[r²SCAN and HSE06] GdBi2O4Br in #123: highest longitudinal-optic (LO) polar mode frequency = 532 cm-1
[r2SCAN] BiB2O4(OH) in #144: highest longitudinal-optic (LO) polar mode frequency = 3577 cm-1
[r2SCAN] BaTh(PO4)2 in C2/c: highest longitudinal-optic (LO) polar mode frequency = 1148 cm-1
[r2SCAN] Mg3Nb2O8 in #64: highest longitudinal-optic (LO) polar mode frequency = 891 cm-1
[r2SCAN] LiSmP4O12 in C2/c: highest longitudinal-optic (LO) polar mode frequency = 1336 cm-1
[r²SCAN+U and HSE06] ZnMnO2 in I-42d: highest longitudinal-optic (LO) polar mode frequency = 575 cm-1
[r²SCAN+U and HSE06] MgMn2F6 in P42/mnm: highest longitudinal-optic (LO) polar mode frequency = 546 cm-1
[r²SCAN and r²SCAN+rVV10] ZnIn2Te4 (zinc indium telluride) in #111: highest longitudinal-optic (LO) polar mode frequency = 196 cm-1